Calculated properties

Q: What does r²SCAN+rVV10 give for Sn3Tl5Br12 (P-62m, #189)?
A: The partial DOS of Tl 6s states at EF per eV and Tl atom is 0.011, the partial DOS of Tl 6p states at EF per eV and Tl atom is 0.013, the partial DOS of Sn 5s states at EF per eV and Sn atom is 0.78, the partial DOS of Sn 5p states at EF per eV and Sn atom is 0.006 and the partial DOS of Br 4p states at EF per eV and Br atom is 0.43.